At the r2SCAN+SOC level, As_Bi in hexagonal Ca5Bi3 (P63/mcm) (1 out of 12) (remark: doubtful: it includes the strain energy of another functional's geometry) shows an energy of substitution of -0.58 eV.
According to SevenNet-0 (machine-learned potential), Si_As in orthorhombic ScZr2As (Cmcm) (1 out of 6) has an energy of substitution of 0.58 eV.
At the LDA level, Sb substituting for Hg in HHgOF (P212121) (1 in 8) (remark: doubtful: it includes the strain energy of another functional's geometry) shows an energy of substitution of -1.49 eV.
At the r2SCAN level, B_C (next to 2 Ta and 4 Ti) in orthorhombic Ti2TaNbC4 (Pmmm) (1 out of 16) shows an energy of substitution of 0.76 eV.
According to HSE06, Zn_Al (site 2 of 2) in monoclinic ScAl2B3N6 (Cm) (1 out of 6) has an energy of substitution of 4.30 eV.
According to r2SCAN, Fe_Mn in cubic manganese metal (Fm-3m) (1 out of 27) has an energy of substitution of 0.70 eV.
According to PET-OMAD-S (machine-learned potential), Hf_Cu (site 1 of 2) in kesterite-type copper zinc tin sulfide (1 out of 8) has an energy of substitution of -0.09 eV.
At the BLYP level, Ir_Ca in monoclinic CaV2O5 (P21/m) (1 out of 4) (remark: doubtful: it includes the strain energy of another functional's geometry) shows an energy of substitution of 8.08 eV.
According to r2SCAN+SOC, Ga_Ge in tetragonal Pd2Ge (I4/mmm) (1 out of 8) (remark: doubtful: it includes the strain energy of another functional's geometry) has an energy of substitution of -0.27 eV.
According to HSE06, Li_Mg (site 3 of 5) in hexagonal Mg15Sc (P-6m2) (1 out of 45) has an energy of substitution of 0.03 eV.
According to LDA, vanadium replacing W in hexagonal WRh3 (P63/mmc) (1 out of 6) (remark: doubtful: it includes the strain energy of another functional's geometry) has an energy of substitution of -0.48 eV.
At the r2SCAN+SOC level, Si_Ru in cubic ruthenium oxide (Pa-3) (1 out of 8) (remark: doubtful: it includes the strain energy of another functional's geometry) shows an energy of substitution of -2.78 eV.
At the HSE06 level, Au substituting for Al in MnAl (P4/mmm) (1 in 16) (remark: doubtful: it includes the strain energy of another functional's geometry) shows an energy of substitution of -0.49 eV.
At the PET-OMAD-S (machine-learned potential) level, Ga_Zn in tetragonal AuCu2Zn (P4/mmm) (1 out of 8) shows an energy of substitution of 0.04 eV.
At the r2SCAN+rVV10 level, Cr_Sn in atokite (Pd3Sn) (1 out of 8) shows an energy of substitution of 1.77 eV.
According to PBEsol, Hg_Al (6-fold site) in monoclinic Ca3Mg2Al7 (C2/m) (1 out of 21) has an energy of substitution of -0.21 eV.